SOGGA gives La2IrNi4Sb3 [P-4m2, no. 115] a density of states within about 0.4 eV of the Fermi energy of 0.882 states/eV per atom.

r2SCAN predicts that Zr2NiSi3 [Fmmm, no. 69] has an enthalpy of formation of -0.8 eV atom⁻¹.

r²SCAN with HSE06 band edges predicts that Si substituting for N (SiN) in orthorhombic zirconium(IV) nitride (site 4c at 0.01 0.25 0.77) (remark: further charges may be stable) has an unpaired electron number in the q = +3 state of 0.00, an unpaired electron number in the q = +1 state of 0.00 and an unpaired electron number in the q = 0 state of 1.

WC predicts that GeHf5N8 [F-43m, no. 216] has a cell volume per atom of 13 Å^3/atom.

r²SCAN+rVV10 gives AgCu2PuCl8 [P-1, no. 2] a J_s of 0.12 T.

r2SCAN predicts that Sc2MgAg2Au2In [P-4m2, no. 115] has a ρ × λ (worst axis) of 13.9 ×10⁻¹⁶ Ω m².

r2SCAN predicts that the (100) surface of CeHf7O16 [P-1] (ending in O over O and 2 O, from the bulk band edges) has an E_vac − E_CBM of 3.6 eV.

r²SCAN+rVV10 predicts that Hg3TeS2 [Cc, no. 9] has a crystallographic density D_x of 7.75 g/cm^3, a formation energy ΔE_cp relative to the most competing phases of 43 meV atom⁻¹ and an E_coh of 1.99 eV atom⁻¹.

r2SCAN predicts that recoil-free γ-ray resonance absorption by tin-119 in Sc2RuSnC [P4/mmm, no. 123] has a Sn Mössbauer isomer shift with respect to CaSnO3 or SnO2 of 1.85 mm/s, a ΔE_Q(Sn) of 1.24 mm/s, a zz component of the Sn electric-field-gradient tensor in its principal axis system of -15.0 ×10²¹ V/m² and a quadrupole asymmetry parameter for tin of 0.00.

PBEsol predicts that Hg2Zr4N3 [R-3m, no. 166] has a theoretical E_gap of 0.0 eV.

r2SCAN gives YCuO3 [Pnma] an electronic dielectric constant of 9.39, an ionic permittivity of 7.49, an index of refraction (n) of 3.07, a refractive index anisotropy (Δn) of 0.381, a reflectance R (hν < E_g) of 0.258 and a clamped-ion polarisability of 9.90 Å³ per formula unit.

r2SCAN gives EuZrF7 [P21, no. 4] a VBM offset between the two spin channels of 1.15 eV and an absolute difference between majority- and minority-spin CBM energies of 3.73 eV.